Calculated properties

Sr3Fe2O6 (Imm2) by r2SCAN+U → formation energy from the elements -2.47 eV atom⁻¹ [measured: Sr3Fe2O6 (I4/mmm): formation enthalpy -684.6 kcal/mol (298 K)]